Calculated properties

With DFT (r2SCAN), we obtain for Ca$_{2}$HgPb (Fm$\bar{3}$m) a conventional cell volume (Z = 4) of 454.6 Å³.